First-principles data

| formula | space group | method | result |
|---|---|---|---|
| IrNiSi4Y2 | No. 38 | r²SCAN | distance between the nearest nickel and silicon atoms 2.23 angstrom; distance between the nearest iridium and silicon atoms 2.34 angstrom; distance between the nearest yttrium and silicon atoms 3.03 angstrom |
| LiSrAmTeO6 | Pc | r²SCAN | distance between the nearest tellurium and oxygen atoms 1.92 angstrom; distance between the nearest lithium and oxygen atoms 2.09 angstrom; distance between the nearest americium and oxygen atoms 2.36 angstrom; distance between the nearest strontium and oxygen atoms 2.49 angstrom |
| Ba4Co4La2O15Sr2 | No. 9 | r2SCAN+U | distance between the nearest cobalt and oxygen atoms 1.81 angstrom; distance between the nearest lanthanum and oxygen atoms 2.37 angstrom; distance between the nearest strontium and oxygen atoms 2.46 angstrom; distance between the nearest barium and oxygen atoms 2.72 angstrom |
| Ba2CeO6Ta | No. 12 | r2SCAN+U | distance between the nearest tantalum and oxygen atoms 2.00 angstrom; distance between the nearest cerium and oxygen atoms 2.36 angstrom; distance between the nearest barium and oxygen atoms 2.71 angstrom |
| As2P2Zr7 | No. 44 | r²SCAN | distance between the nearest zirconium and phosphorus atoms 2.63 angstrom; distance between the nearest zirconium and arsenic atoms 2.74 angstrom |
| GeKS4Y | No. 4 | r2SCAN+rVV10 | distance between the nearest germanium and sulfur atoms 2.18 angstrom; distance between the nearest yttrium and sulfur atoms 2.78 angstrom; distance between the nearest potassium and sulfur atoms 3.16 angstrom |
| Ba5Ti4MoO15 | Cmmm | r²SCAN | distance between the nearest titanium and oxygen atoms 1.99 angstrom; distance between the nearest molybdenum and oxygen atoms 2.00 angstrom; distance between the nearest barium and oxygen atoms 2.79 angstrom |
| Bi2F2Rb2S3 | No. 12 | r2SCAN+rVV10 | distance between the nearest bismuth and fluorine atoms 2.22 angstrom; distance between the nearest rubidium and fluorine atoms 2.70 angstrom; distance between the nearest bismuth and sulfur atoms 2.77 angstrom |
| Ac2N6P2Zr | No. 166 | r²SCAN | distance between the nearest phosphorus and nitrogen atoms 1.62 angstrom; distance between the nearest zirconium and nitrogen atoms 2.17 angstrom; distance between the nearest actinium and nitrogen atoms 2.88 angstrom |
| AgAlSeTe | No. 9 | r2SCAN+rVV10 | distance between the nearest aluminum and selenium atoms 2.40 angstrom; distance between the nearest aluminum and tellurium atoms 2.61 angstrom; distance between the nearest silver and selenium atoms 2.65 angstrom |
| FeAlSi | I4mm | r²SCAN | distance between the nearest iron and silicon atoms 2.43 angstrom; distance between the nearest aluminum and silicon atoms 2.45 angstrom |
| ordered LaI2.5Cl0.5 | No. 6 | r2SCAN+rVV10 | distance between the nearest lanthanum and chlorine atoms 2.90 angstrom; distance between the nearest lanthanum and iodine atoms 3.25 angstrom |
| Na3S6Sr2U | No. 12 | r2SCAN+rVV10 | distance between the nearest uranium and sulfur atoms 2.63 angstrom; distance between the nearest sodium and sulfur atoms 2.85 angstrom; distance between the nearest strontium and sulfur atoms 2.94 angstrom |
| CsIrRhSb2 | No. 119 | r2SCAN+rVV10 | distance between the nearest iridium and antimony atoms 2.58 angstrom; distance between the nearest rhodium and antimony atoms 2.58 angstrom; distance between the nearest cesium and antimony atoms 3.80 angstrom |
| mullite-type Mn2NdO5 | - | r2SCAN+U | distance between the nearest manganese and oxygen atoms 1.88 angstrom; distance between the nearest neodymium and oxygen atoms 2.39 angstrom |
| NiPd12Zn3 | No. 123 | r²SCAN | distance between the nearest nickel and palladium atoms 2.70 angstrom; d_NN(Pd–Pd) 2.70 angstrom; distance between the nearest palladium and zinc atoms 2.72 angstrom |
| As4Cu2Ni2Sr3 | No. 164 | r²SCAN | distance between the nearest nickel and arsenic atoms 2.26 angstrom; distance between the nearest copper and arsenic atoms 2.38 angstrom; distance between the nearest strontium and arsenic atoms 3.12 angstrom |
| ordered Rb1.5K0.5CuP | No. 6 | r2SCAN+rVV10 | distance between the nearest copper and phosphorus atoms 2.22 angstrom; distance between the nearest rubidium and potassium atoms 3.40 angstrom; distance between the nearest rubidium and phosphorus atoms 3.41 angstrom; d_NN(Rb–Rb) 3.44 angstrom |
| GeN3Sr3 | No. 148 | r²SCAN | distance between the nearest germanium and nitrogen atoms 1.92 angstrom; distance between the nearest strontium and nitrogen atoms 2.57 angstrom |
| AgAu2Zr | No. 59 | r²SCAN | distance between the nearest silver and gold atoms 2.86 angstrom; distance between the nearest zirconium and gold atoms 2.89 angstrom |
| Ca3Ag2Sn | P-3m1 | r²SCAN | distance between the nearest calcium and silver atoms 3.20 angstrom; distance between the nearest calcium and tin atoms 3.22 angstrom |
| Pa2Se7Y2 | No. 44 | r²SCAN | distance between the nearest yttrium and selenium atoms 2.83 angstrom; distance between the nearest protactinium and selenium atoms 2.85 angstrom |
| F7Pb2Rh | No. 14 | r²SCAN | distance between the nearest rhodium and fluorine atoms 1.96 angstrom; distance between the nearest lead and fluorine atoms 2.36 angstrom |
| BiO6PtSb | No. 163 | r²SCAN | distance between the nearest antimony and oxygen atoms 2.00 angstrom; distance between the nearest platinum and oxygen atoms 2.01 angstrom; distance between the nearest bismuth and oxygen atoms 2.38 angstrom |